Calculated properties

Pt4Ca3Sr2 (P2_1/c) by DFT (r2SCAN) => platinum 5d occupation number per atom 9.5, platinum 5d band centre (filled states only, Fermi level at zero) -2.70 eV
Ga9NAs8 (P31m), neutral Ga vacancy (site 2 of 4), 36-atom cell, from the pure elements by MACE-MPA-0+D3(BJ) (machine-learned potential) => ΔEf 2.35 eV